DFT results

As incorporated on the N sublattice next to an interstitial F atom (As_{N}–Fᵢ) in GaN (gallium(III) nitride) was studied in DFT (r2SCAN) (remark: the host may rearrange around As_N–F_i(+1); As_N–F_i can rearrange into a lower defect), where its metastable transition level ε(+/2+) measured from the VBM equals -0.09 eV and its metastable transition level ε(0/+) measured from the VBM equals 0.97 eV.

Mg on Hf's site next to Sr on Hf's site in monoclinic HfO2 in P21/c was studied in DFT (r2SCAN) (remark: the host may rearrange around Mg_Hf–Sr_Hf(-2)), where its metastable transition level ε(2-/-) measured from the VBM equals 0.32 eV and its metastable transition level ε(3-/2-) measured from the VBM equals 1.34 eV.

C on O's site in hexagonal La2O3 in P-3m1 was studied in hybrid DFT (HSE06) (remark: the host may rearrange around C_O(+4)), where its metastable transition level ε(4+/5+) measured from the VBM equals 1.63 eV, its metastable transition level ε(4+/5+) measured down from the CBM equals 3.68 eV, its metastable transition level ε(3+/4+) measured from the VBM equals 3.20 eV and its metastable transition level ε(3+/4+) measured down from the CBM equals 2.11 eV.

Si incorporated on the Al sublattice next to Zr incorporated on the Al sublattice (Si_{Al}–Zr_{Al}) in corundum (aluminium oxide) was studied in PBE0, where its metastable transition level ε(-/0) measured from the VBM equals 7.79 eV and its metastable transition level ε(2-/-) measured from the VBM equals 7.73 eV.

Within hybrid DFT (HSE06), Ge incorporated on the Si sublattice next to S incorporated on the O sublattice (Ge_{Si}–S_{O}) in low quartz (silicon dioxide) is found to have a metastable transition level ε(+/2+) measured from the VBM of 0.32 eV and a metastable transition level ε(+/2+) measured down from the CBM of 7.46 eV.

Within DFT (r2SCAN), Zr incorporated on the Ga sublattice next to the O self-interstitial (Zr_{Ga}–Oᵢ) in β-gallia is found to have a metastable transition level ε(0/+) measured from the VBM of 1.58 eV and a metastable transition level ε(-/0) measured from the VBM of 1.47 eV.

Al incorporated on the Hf sublattice next to W incorporated on the Hf sublattice (Al_{Hf}–W_{Hf}) in ordered Hf₀.₅Zr₀.₅O₂ in Pc (ordered arrangement of the alloy atoms) was studied in PBE0 (remark: some electrons of Al_Hf–W_Hf(-4) may be the host's own; Al_Hf–W_Hf(-4) may not be converged), where its metastable transition level ε(4-/3-) measured from the VBM equals 5.54 eV.